{"formula": "AlS", "sg": "R-3m", "xc": "r2SCAN+rVV10", "cell volume (hexagonal axes, Z = 6) [Å³]": 262.8, "volume per atom [Å³]": 21.90}
{"formula": "tetragonal WIr", "sg": "P4/mmm", "xc": "DFT-PBE", "cell volume [Å³]": 30.35, "number of formula units Z": 1}
{"formula": "CuSbSe2", "sg": "R3m", "xc": "PET-OMat-S (machine-learned potential)", "cell volume (hexagonal axes, 12 atoms) [Å³]": 318.9}
{"formula": "tetragonal NbGeSb", "sg": "P4/nmm", "xc": "vdW-DF-cx", "cell volume [Å³]": 112.9, "number of formula units Z": 2, "volume per atom [Å³]": 18.81}
{"formula": "Mn7HfO12", "sg": "Pa-3", "xc": "r2SCAN+U", "cell volume (Z = 4) [Å³]": 892.8}
{"formula": "cubic Na3Sb", "sg": "Fm-3m", "xc": "vdW-DF-cx", "cell volume (Z = 4) [Å³]": 429.1}
{"formula": "trigonal CaGaPO", "sg": "P3m1", "xc": "DFT (r2SCAN)", "cell volume [Å³]": 71.43, "number of formula units Z": 1}
{"formula": "tetragonal MgCdS2", "sg": "P-4m2", "xc": "LAK", "cell volume [Å³]": 98.21, "number of formula units Z": 1}
{"formula": "orthorhombic Tb4GaSbS9", "sg": "Aea2", "xc": "SCAN", "cell volume (120 atoms) [Å³]": 2633}
{"formula": "monoclinic Nb2CN", "sg": "C2/m", "xc": "PET-OMAD-S (machine-learned potential)", "cell volume (16 atoms) [Å³]": 172.9, "volume per atom [Å³]": 10.81}
{"formula": "trigonal Mn2TiN3", "sg": "P-3m1", "xc": "DFT (r2SCAN)", "cell volume (6 atoms) [Å³]": 57.30, "volume per atom [Å³]": 9.550}
{"formula": "triclinic C10H12O8", "sg": "P-1", "xc": "HSE06+D3", "cell volume [Å³]": 288.0, "number of formula units Z": 1}
{"formula": "rock-salt RbI", "sg": "Fm-3m", "xc": "DFT-PBEsol", "cell volume [Å³]": 387.9, "number of formula units Z": 4}
{"formula": "triclinic Cu2Mn(AsO4)2", "sg": "P-1", "xc": "r2SCAN+U", "cell volume (13 atoms) [Å³]": 156.7}
{"formula": "cubic NbV3C4", "sg": "Pm-3m", "xc": "DFT (r2SCAN)", "cell volume [Å³]": 76.77, "number of atoms in the cell": 8}
{"formula": "tetragonal V3B2", "sg": "P4/mbm", "xc": "DFT (r2SCAN)", "cell volume [Å³]": 97.73, "number of atoms in the cell": 10}
{"formula": "hexagonal NiIr3", "sg": "P-6m2", "xc": "DFT (r2SCAN)", "cell volume (Z = 1) [Å³]": 54.04, "volume per atom [Å³]": 13.51}
{"formula": "Ta3Si3CGe5", "sg": "P3m1", "xc": "optB88-vdW", "cell volume (Z = 1) [Å³]": 247.2}
{"formula": "Ru2Si3", "sg": "Pbcn", "xc": "MACE-MPA-0 (a learned potential that was trained on PBE), at its own relaxed structure and not DFT's", "cell volume (Z = 8) [Å³]": 555.6}
{"formula": "tetragonal Sr2Ag2MgO2Se2", "sg": "I4/mmm", "xc": "PET-OMat-S (machine-learned potential)", "cell volume [Å³]": 340.2, "number of formula units Z": 2}
{"formula": "Al3N2As", "sg": "P3m1", "xc": "DFT (LDA)", "cell volume [Å³]": 80.01, "number of atoms in the cell": 6, "volume per atom [Å³]": 13.34}
{"formula": "K3B6O10Cl", "sg": "R3m", "xc": "r2SCAN+rVV10", "cell volume (hexagonal axes) [Å³]": 765.0, "number of formula units Z": 3, "volume per atom [Å³]": 12.75}
{"formula": "LaPd2Sn2", "sg": "C2/m", "xc": "DFT-PBEsol", "cell volume [Å³]": 225.0, "number of formula units Z": 2, "volume per atom [Å³]": 22.50}
{"formula": "tetragonal LaLuAl2O6", "sg": "P4/mmm", "xc": "r2SCAN+D3(BJ)-ATM", "cell volume (Z = 1) [Å³]": 102.5, "volume per atom [Å³]": 10.25}
{"formula": "monoclinic CrHfNSe2", "sg": "C2/m", "xc": "r2SCAN+rVV10", "cell volume (Z = 12) [Å³]": 1042}
{"formula": "trigonal Cs26B2P6Te7", "sg": "P-3", "xc": "DFT (r2SCAN)", "cell volume [Å³]": 1860, "number of atoms in the cell": 41, "volume per atom [Å³]": 45.37}
{"formula": "SrNiCu2", "sg": "R3m", "xc": "PET-OMat-S (machine-learned potential)", "cell volume (hexagonal axes, 12 atoms) [Å³]": 233.3, "volume per atom [Å³]": 19.45}
{"formula": "rhombohedral NaHgF3", "sg": "R3c", "xc": "r2SCAN+D3(BJ)-ATM", "cell volume (hexagonal axes) [Å³]": 434.9, "number of atoms in the cell": 30, "volume per atom [Å³]": 14.50}
{"formula": "trigonal Zn2SeS", "sg": "P3m1", "xc": "Stillinger-Weber (force field)", "cell volume [Å³]": 170.6, "number of formula units Z": 2, "volume per atom [Å³]": 21.32}
{"formula": "tetragonal ordered AgGa0.5In0.5S2", "sg": "I-4", "xc": "DFT (r2SCAN)", "cell volume [Å³]": 368.2, "number of atoms in the cell": 16}
{"formula": "monoclinic NiPtO3", "sg": "C2/m", "xc": "r2SCAN+U", "cell volume [Å³]": 223.4, "number of formula units Z": 4}
{"formula": "ZrNbN2", "sg": "P3m1", "xc": "DFT-PBE", "cell volume (Z = 3) [Å³]": 137.1}